Simulation summary

Compound, Symmetry, Theory, Result
HfRuN2 (hafnium ruthenium nitride), P-6m2, rSCAN, conventional cell volume 43.42 Å³; number of formula units Z 1; volume per atom 10.85 Å³
intermetallic Ti2TaIn, P4/mmm, r²SCAN, volume of the unit cell (Z = 1) 73.56 Å³
tetragonal TlS, I4/mcm, rVV10, volume of the unit cell 434.1 Å³; number of atoms in the cell 16
SrGeCO, P3m1, rSCAN, unit-cell volume (4 atoms) 76.46 Å³
SrAuLiSi2 (strontium gold lithium silicide), I-4m2, WC, unit-cell volume (Z = 2) 191.4 Å³
Sr2MgPbTe4 (strontium magnesium lead telluride), P2/m, PET-OMAD-S (machine-learned potential), volume of the conventional unit cell 263.6 Å³; number of formula units Z 1; volume per atom 32.95 Å³
LaLuAsBi, R3m, r²SCAN, "unit cell volume (hexagonal axes, 12 atoms) 354.5 Å³; volume per atom 29.54 Å³"
BaCrSTe, Pmm2, PET-OMat-S (machine-learned potential), cell volume V 235.8 Å³; number of atoms in the cell 8
Zr2CN, P4/mmm, SevenNet-0 (machine-learned potential), unit cell volume (4 atoms) 51.02 Å³
intermetallic AuSnBi, F-43m, r²SCAN, unit cell volume 326.1 Å³; number of formula units Z 4
GeSnO2, Cm, PBE, conventional cell volume 137.0 Å³; number of formula units Z 2
Ag3F5 (silver fluoride), C2/m, r²SCAN, unit cell volume (32 atoms) 476.5 Å³